| Compound | Symmetry | Functional | Result |
|---|---|---|---|
| NaSb3O4Br2 | Amm2 | r2SCAN | E_hull 30 meV/atom; atomization energy per atom 3.66 eV atom⁻¹; ρ_calc 5.60 g/cm³; energy of formation including the spin-orbit interaction -1.373 eV atom⁻¹ |
| Cs4PuS4 | I-42m | r²SCAN+rVV10 | E_hull 65 meV/atom; atomization energy per atom 3.62 eV atom⁻¹; ρ_calc 4.25 g/cm³; energy of formation including the spin-orbit interaction -1.505 eV atom⁻¹ |
| AgCu3O4 | P4_2/m | r²SCAN+U | E_hull 43 meV/atom; ρ_calc 6.90 g/cm³ |
| ZnFeSiO4 | Cmcm | r²SCAN+U | E_hull 33 meV/atom; ρ_calc 4.73 g/cm³ |